Simulation summary

Within DFT-r2SCAN, intermetallic Mg3Ag4Zn2In2 (P-3m1) is found to have a V_zz at the Zn nucleus of -1.46 ×10²¹ V/m², a η_Q(Zn) of 0.00, an absolute value of the nuclear quadrupole coupling constant of zinc of 4.32 MHz, a highest NQR transition frequency for Zn of 1.30 MHz, a V_zz at the In nucleus of -2.50 ×10²¹ V/m² and a η_Q(In) of 0.00.

Within DFT-r2SCAN, intermetallic VNiGa (I4mm) is found to have a ρλ product along the least favorable axis of 19.0 ×10⁻¹⁶ Ω m².